Simulation summary

Crystal & Space group & Theory & Remark & Result \\
\hline
RbNa2Sc3S6 (rubidium sodium scandium sulfide) & Cm, no. 8 & rMS-RPBEl & - & unit-cell volume (Z = 2) 554.0 Å³; volume per atom 23.08 Å³ \\
K3RhGe & P4/nmm & r2SCAN & - & unit-cell volume (Z = 4) 875.2 Å³ \\
cadmium metastannate & Pnma, no. 62 & r2SCAN & - & unit-cell volume (20 atoms) 244.2 Å³ \\
Au4InSb3O8 & R-3m, no. 166 & SevenNet-0 (machine-learned potential) & - & unit-cell volume (hexagonal axes, Z = 3) 820.2 Å³ \\
BiNbO4 & Pnna & PBEsol & - & unit-cell volume 331.4 Å³; number of atoms in the cell 24 \\
Tl7Ca2Cd12Te9F17 & P-4m2 & r2SCAN & - & unit-cell volume 1128 Å³; number of atoms in the cell 47 \\
RbBa2O6At & R-3, no. 148 & BEEF-vdW & - & unit-cell volume (hexagonal axes) 579.6 Å³; number of formula units Z 3; volume per atom 19.32 Å³ \\
intermetallic KAg3Au2 & P6/mmm, no. 191 & r2SCAN & - & unit-cell volume (6 atoms) 130.1 Å³; volume per atom 21.69 Å³ \\
intermetallic Zr2Al3 & Fdd2, no. 43 & EAM (force field) & doubtful: it relaxed to a cell whose proportions differ from the given one's by over 8% & unit-cell volume 799.0 Å³; number of formula units Z 8 \\
Hf2NbTi5Si8 (hafnium niobium titanium silicide) & Pmm2, no. 25 & r2SCAN & - & unit-cell volume 249.5 Å³; number of atoms in the cell 16 \\
In7GaSe4S4 & P3m1, no. 156 & r2SCAN+D3(BJ) & - & unit-cell volume 437.7 Å³; number of formula units Z 1; volume per atom 27.36 Å³ \\
intermetallic MgLa2Y & P4/mmm, no. 123 & r2SCAN & - & unit-cell volume 133.6 Å³; number of atoms in the cell 4; volume per atom 33.40 Å³ \\